First-principles data

- Sc3Rh3Ge2Si (P-62m): r²SCAN Ge 4p electron count per atom (filled states) 3.2, E_F-referenced center of mass of the occupied Ge 4p partial DOS -2.94 eV, Si 3p electron count per atom (filled states) 2.8, E_F-referenced center of mass of the occupied Si 3p partial DOS -4.07 eV
- SnGe2As3 (C2/m, #12): r2SCAN+rVV10 As 4s electron count per atom (filled states) 1.7, normalized first moment of the occupied As 4s projected density of states about the VBM -10.79 eV, As 4p electron count per atom (filled states) 3.4, normalized first moment of the occupied As 4p projected density of states about the VBM -3.32 eV
- Na4BiSb3Te8 (R-3m, #166): r2SCAN+rVV10 Te 5s electron count per atom (filled states) 1.8, normalized first moment of the occupied Te 5s projected density of states about the VBM -10.57 eV, Te 5p electron count per atom (filled states) 4.6, normalized first moment of the occupied Te 5p projected density of states about the VBM -1.98 eV
- BiSnF7 (P21/c): r²SCAN Bi 6s electron count per atom (filled states) 1.9, normalized first moment of the occupied Bi 6s projected density of states about the VBM -6.83 eV, Bi 6p electron count per atom (filled states) 0.9, normalized first moment of the occupied Bi 6p projected density of states about the VBM -4.16 eV, Sn 5s electron count per atom (filled states) 0.5, normalized first moment of the occupied Sn 5s projected density of states about the VBM -6.60 eV
- NH4V3O7 (P-1, #2): r2SCAN+U+rVV10 O 2p electron count per atom (filled states) 4.8, normalized first moment of the occupied O 2p projected density of states about the VBM -4.22 eV
- Pt9AuSn2 (P4/mmm): r²SCAN Sn 5p electron count per atom (filled states) 2.5, E_F-referenced center of mass of the occupied Sn 5p partial DOS -5.24 eV
- Cu2HgIn2S5 (Cm, #8): r²SCAN In 5p electron count per atom (filled states) 1.5, S 3p electron count per atom (filled states) 4.8, E_F-referenced center of mass of the occupied S 3p partial DOS -4.08 eV
- Zr6MnTe2 (P-62m, #189): r²SCAN Te 5p electron count per atom (filled states) 4.2, E_F-referenced center of mass of the occupied Te 5p partial DOS -5.11 eV
- K2Ag2US4 (C2/m): r²SCAN K 3p electron count per atom (filled states) 6.0, normalized first moment of the occupied K 3p projected density of states about the VBM -14.46 eV, Ag 4d electron count per atom (filled states) 9.8, normalized first moment of the occupied Ag 4d projected density of states about the VBM -4.39 eV, U 6d electron count per atom (filled states) 2.4, U 5f electron count per atom (filled states) 2.9
- Li2BiIrO6 (R3, #146): r²SCAN O 2p electron count per atom (filled states) 4.9, normalized first moment of the occupied O 2p projected density of states about the VBM -3.49 eV
- La3PbC (Pm-3m): r²SCAN La 5d electron count per atom (filled states) 2.0, La 4f electron count per atom (filled states) 0.2, E_F-referenced center of mass of the occupied La 4f partial DOS -1.46 eV, Pb 6s electron count per atom (filled states) 1.5, E_F-referenced center of mass of the occupied Pb 6s partial DOS -8.47 eV, Pb 6p electron count per atom (filled states) 3.0
- AgBSe2 (C2/c): r2SCAN+rVV10 Ag 4d electron count per atom (filled states) 9.9, normalized first moment of the occupied Ag 4d projected density of states about the VBM -3.98 eV, B 2p electron count per atom (filled states) 2.3, Se 4p electron count per atom (filled states) 4.3, normalized first moment of the occupied Se 4p projected density of states about the VBM -3.61 eV